Calculated properties

At the LDA level, Ge2Si [Fm-3m] shows a unit cell volume (12 atoms) of 225.3 Å³.
At the vdW-DF3-opt1 level, LaZnGa3 [#107] shows a unit cell volume of 194.3 Å³, a number of formula units Z of 2 and a volume per atom of 19.43 Å³.
According to HSE06, Na2Cu8Se5 [#5] has a unit cell volume (30 atoms) of 545.4 Å³.
According to r²SCAN, Ca16Sn15AsO48 [P-1] has a unit cell volume of 985.6 Å³ and a number of formula units Z of 1.
At the PBEsol level, HfPtSi [#189] shows a unit cell volume of 142.5 Å³, a number of atoms in the cell of 9 and a volume per atom of 15.83 Å³.
According to PBE, HfZrTa2O8 [#47] has a unit cell volume of 150.2 Å³ and a number of formula units Z of 1.
At the PBEsol level, CaAl4O7 [C2/c] shows a unit cell volume (Z = 4) of 596.9 Å³.
According to r2SCAN+U, Li2V(PO4)F2 [#62] has a unit cell volume of 408.0 Å³ and a number of formula units Z of 4.
According to r2SCAN+rVV10, CaC2O4·3H2O [P-1] has a unit cell volume of 308.5 Å³, a number of atoms in the cell of 32 and a volume per atom of 9.640 Å³.
According to r²SCAN, KLiZnO2 [#12] has a unit cell volume (20 atoms) of 264.4 Å³.
At the HSE06 level, B2C3N6 [#167] shows a unit cell volume (hexagonal axes, Z = 6) of 1389 Å³.
According to PET-OMat-S+D3(BJ) (machine-learned potential), Au2N2C2SO [#6] has a unit cell volume of 142.4 Å³ and a number of formula units Z of 1.
At the PET-OMat-S (machine-learned potential) level, AgCu3 [Imma] shows a unit cell volume (Z = 4) of 213.2 Å³.
At the PBEsol level, Pb2HgSTe2 [#156] shows a unit cell volume of 227.2 Å³ and a number of atoms in the cell of 6.
At the HSE06 level, SbTaO4 [#36] shows a unit cell volume of 332.7 Å³ and a number of formula units Z of 4.
According to r2SCAN+D3(BJ), gamma-InSe [R3m] has a unit cell volume (hexagonal axes, 12 atoms) of 354.7 Å³.
At the r²SCAN level, CeNiBi [#216] shows a unit cell volume of 290.6 Å³ and a number of atoms in the cell of 12.
According to SCAN+rVV10, SnGeSSe [#160] has a unit cell volume (hexagonal axes) of 286.6 Å³ and a number of atoms in the cell of 12.
At the r²SCAN level, AuCu3-type UTl3 shows a unit cell volume of 107.7 Å³ and a number of atoms in the cell of 4.
According to HISS, Pb3HfTi2O9 [#99] has a unit cell volume of 197.3 Å³, a number of atoms in the cell of 15 and a volume per atom of 13.15 Å³.
At the r²SCAN level, YAu2Al4 [#62] shows a unit cell volume of 508.8 Å³ and a number of atoms in the cell of 28.
According to PET-OMat-S (machine-learned potential), MnPd [#12] (remark: doubtful: it relaxed to a cell whose proportions differ from the given one's by over 8%) has a unit cell volume (Z = 2) of 60.60 Å³ and a volume per atom of 15.15 Å³.
According to r²SCAN, FeTaO4 [#12] has a unit cell volume of 305.5 Å³ and a number of formula units Z of 4.
According to r2SCAN+rVV10, GeSi8C9 [#156] has a unit cell volume (Z = 2) of 376.9 Å³.